Calculated properties

Calculations on Pd₇SnGe₂ (space group I4/mmm) with DFT (r2SCAN) yield a resistivity × MFP, worst axis of 15.5 ×10⁻¹⁶ Ω m².
Calculations on pyrochlore Bi₂Sn₂O₇ (space group Fd-3m) with DFT (r2SCAN) yield an average Bader charge of Bi of 2.00 e, an average Bader charge of Sn of 2.58 e and an average Bader charge of O of -1.31 e.
Calculations on Rh on 3C-SiC (110) with DFT (r2SCAN) yield an interfacial energy per unit area (γ_int) of 0.76 J/m2.
With DFT (r2SCAN), we obtain for F at the O position paired with Ge at the Ga position in beta-Ga₂O₃ an E_rel (lowest found at r = 3.53 Å, q = +2, zero at the nearest pair) of -0.33 eV, an E_rel (lowest found at r = 3.65 Å, q = +2, zero at the nearest pair) of -0.44 eV and an E_rel (lowest found at r = 4.4 Å, q = +2, zero at the nearest pair) of -0.45 eV.